La2YAu2 in P4/mbm by r2SCAN meta-GGA -> ε″ (interband, 3 eV) 4.4, ε″ (interband, 5 eV) 6.0
Cr3B7O13I in F-43c by r2SCAN+U -> energy offset ΔE to the next same-spin valence band 0.15 eV